* Ta3Ru (space group P4/mmm): LDA (VWN) theoretical band gap 0.00 eV
* thallium vanadium fluoride (Tl$_{2}$VF$_{6}$) (space group C2/m, no. 12): r2SCAN+U electrons per atom (filled shells, Tl 6s) 1.9, band centre from the valence band top (filled shells, Tl 6s) -2.73 eV, electrons per atom (filled shells, Tl 6p) 0.4, band centre from the valence band top (filled shells, Tl 6p) -4.51 eV, electrons per atom (filled shells, V 3d) 2.7, band centre from the valence band top (filled shells, V 3d) -4.15 eV
* SiSeS (space group Cmmm, no. 65), H$_{i}$ center, in the growth that favours it most: r2SCAN+rVV10 with HSE06 band edges formation energy with Fermi level in mid gap 1.66 eV
* SrLaAsSe (space group R3m), Br substituting for Se, 1 in 7: BLYP (remark: doubtful: it includes the strain energy of another functional's geometry) substitution energy 0.44 eV
* O (space group P42/mnm), at 4.5 GPa: GW (G0W0@HSE06) theoretical band gap 6.99 eV
* stannite Cu2CdSnS4 (space group I-42m), interstitial H, in the growth that favours it most: r2SCAN with HSE06 band edges formation energy with Fermi level at valence band top (charge +1) 0.85 eV, formation energy with Fermi level at valence band top (charge 0) 1.90 eV, formation energy with Fermi level at valence band top (charge -1) 3.04 eV
* Rb3SbS3 (space group P213): r2SCAN+rVV10 nearest neighbours (Sb–S) 2.44 Å, nearest neighbours (Rb–S) 3.26 Å
* Ti-Ta-Mo compound TiTaMo (space group Cm, no. 8): r²SCAN mean Bader charge (Ti) 1.07 e, mean Bader charge (Ta) -0.08 e, mean Bader charge (Mo) -0.99 e
* Sr-Ti-Pd compound SrTiPd$_{2}$ (space group P4/mmm, no. 123): r²SCAN wavelength (dip in reflectance) 420 nm, reflectance (dip in reflectance) 33 %
* francium manganese bromide (Fr$_{2}$MnBr$_{4}$) (space group P2$_{1}$/m, no. 11): r2SCAN+U+rVV10 energy above hull 29 meV/atom, density 4.94 g/cm³, formation energy with spin-orbit coupling -1.696 eV/atom
* ZnCuGd$_{2}$As$_{2}$O$_{2}$ (space group P$\bar{4}$m2, no. 115): r²SCAN quadrupole coupling size (Cu) 6.45 MHz, highest NQR line (Cu) 3.23 MHz, field gradient Vzz (Zn) 0.00 ×10²¹ V/m², field gradient Vzz (As) -8.76 ×10²¹ V/m², field gradient's asymmetry (As) 0.64, quadrupole coupling size (As) 65.9 MHz
* monoclinic V$_{2}$O$_{5}$(001)/monoclinic LuNbO$_{4}$(22$\bar{1}$) junction: r2SCAN+rVV10 work of separation 0.44 J/m², shortest distance across 2.37 Å, interface dipole -0.23 eV
* nickel copper silicide (Ni$_{12}$Cu$_{2}$Si$_{7}$) (space group P$\bar{6}$, no. 174): r²SCAN volume 10.9 Å³/atom
* aluminum bismuth arsenide (Al$_{2}$BiAs) (space group I$\bar{4}$2d, no. 122): r2SCAN+rVV10 bulk modulus 60 GPa
* calcium manganese selenide (Ca$_{2}$MnSe$_{3}$) (space group Cmcm, no. 63): r2SCAN+rVV10 energy above hull 108 meV/atom, cohesive energy 4.43 eV/atom, density 4.12 g/cm³
* Mg-Pd-Al compound MgPd$_{3}$Al$_{3}$ (space group R$\bar{3}$m, no. 166): r²SCAN states at the Fermi level per eV per atom of its element (Pd 4d) 0.23, states at the Fermi level per eV per atom of its element (Al 3p) 0.50